Computed values

trigonal HfNbSi (P3m1); DFT-PBEsol; density of states within about 0.2 eV of the Fermi energy 0.620 states/eV per atom; mean carrier speed at the Fermi energy 4.456 10⁵ m/s; VRH shear modulus G 41.73 GPa; Young's modulus (Voigt–Reuss–Hill average) 113.5 GPa; elastic constant C11 190.2 GPa; elastic constant C12 84.79 GPa
IrO2, sheet, two layers, parallel, O over O; r²SCAN+D3(BJ); density of states within about 0.2 eV of the Fermi energy 0.813 states/eV per atom; bilayer binding energy 0.247 J/m2
trigonal Pt2Al3 (P-3m1), -0.5% uniaxial strain parallel to [0001]; DFT-r2SCAN; density of states within about 0.2 eV of the Fermi energy 0.165 states/eV per atom; polarization-averaged intraband plasma energy 5.544 eV; bare in-plane plasma frequency ω_p,ab 6.058 eV; bare c-axis plasma frequency ω_p,c 4.338 eV; orientationally averaged ρλ figure of merit 17.22 10⁻¹⁶ Ω m²; ρλ perpendicular to the c-axis 14.41 10⁻¹⁶ Ω m²
tetragonal Ni2B (I4/mcm); DFT-PBEsol; density of states within about 0.2 eV of the Fermi energy 0.604 states/eV per atom; polarization-averaged intraband plasma energy 4.939 eV; bare in-plane plasma frequency ω_p,ab 4.568 eV; bare c-axis plasma frequency ω_p,c 5.608 eV; orientationally averaged ρλ figure of merit 7.821 10⁻¹⁶ Ω m²; ρλ perpendicular to the c-axis 9.338 10⁻¹⁶ Ω m²